Computed values

tetragonal ordered W0.5Mo0.5Pt (space group No. 123) | SCAN | conventional cell volume (4 atoms): 58.98 Å³ | volume per atom: 14.74 Å³